Calculated properties

- Mg2AuP2 in R-3m: r2SCAN meta-GGA net magnetic moment 0.00 μB/formula unit
- SnCN2 in Cm: r2SCAN+rVV10 net magnetic moment per formula unit 0.00 μB
- Y2NiGeO6 in P21/c: r2SCAN+U magnetic moment 0.00 μB per formula unit
- Ag5Au3Te4 in I41: r2SCAN+rVV10 magnetic moment per formula unit 0.00 μB
- ScTi3S4 in P-6m2: r2SCAN meta-GGA (remark: the magnetic order is undecided) net moment per formula unit 1.0 μB
- CsRbIrCl4Br2 in I-4m2: PBEsol+SOC (remark: doubtful) net moment 0.20 μB per formula unit
- Ca3FeNb2O9 in P-3m1: r2SCAN+rVV10 (remark: another spin order may be lower) total magnetic moment per formula unit 4.00 μB
- SrCaOI2 in C2/m: r2SCAN+rVV10 total magnetic moment per formula unit 0.00 μB
- perovskite SrIrO3 in Pnma: r2SCAN meta-GGA net moment 0.99 μB/formula unit
- NaB12 in Fm-3m: r2SCAN meta-GGA net moment per formula unit 0.00 μB
- Ti2Co in Fd-3m: r2SCAN meta-GGA magnetic moment 0.00 μB per formula unit
- NaOsO3 in Pnma: r2SCAN meta-GGA net moment per formula unit 0.00 μB
- CaNi2Cu3 in Cmmm: r2SCAN meta-GGA total magnetic moment 0.00 μB per formula unit
- Pb3SI3Br in P21/m: DFT (PBE) net moment 0.00 μB per formula unit
- GdScSi in I4/mmm: optPBE-vdW total spin moment 7.83 μB/formula unit
- BaZn2O3 in Immm: r2SCAN meta-GGA magnetic moment per formula unit 0.00 μB
- Mn3CuPtNi7 in Pmmm: BEEF-vdW (remark: another spin order may be lower) total magnetic moment per formula unit 14.74 μB
- AuAlTe2 in I-42d: HSE06+D3 net magnetic moment per formula unit 0.00 μB
- ZrAlSi in I41/amd: r2SCAN meta-GGA net magnetic moment 0.00 μB/formula unit
- ScTi3Mn8 in R3m: r2SCAN meta-GGA total spin moment 7.46 μB per formula unit
- K4PaPu3O12 in I4/mmm: r2SCAN meta-GGA total magnetic moment per formula unit 3.0 μB
- Ni4O3 in P2/m: r2SCAN meta-GGA magnetic moment 0.00 μB per formula unit
- Mn3Cu2As3 in I4/mmm: r2SCAN meta-GGA net magnetic moment per formula unit 4.45 μB
- Lu2CTe in P63/mmc: r2SCAN+rVV10 net magnetic moment 0.00 μB per formula unit
- TbTh2Al7 in Cmmm: r2SCAN meta-GGA (remark: 4f moments left out) total magnetic moment 0.00 μB/formula unit
- Sr2MnSn2O8 in C2/m: r2SCAN+U total magnetic moment 0.00 μB per formula unit
- MnAu5Al2 in Pbam: r2SCAN meta-GGA magnetic moment 0.00 μB per formula unit
- Sr3Fe2O5Cl2 in I4/mmm: r2SCAN+rVV10 magnetic moment per formula unit 0.00 μB
- Ca3Ru in R-3m: r2SCAN meta-GGA (remark: the magnetic order is undecided) magnetic moment 0.0 μB/formula unit
- Cu3Zn3In in P21/m: r2SCAN meta-GGA net moment 0.00 μB/formula unit
- Sr3V2Se7 in I4/mmm: r2SCAN meta-GGA (remark: another spin order may be lower) net moment 2.32 μB/formula unit
- CoPt2Ni in Cm: r2SCAN meta-GGA (remark: another spin order may be lower) magnetic moment 3.51 μB per formula unit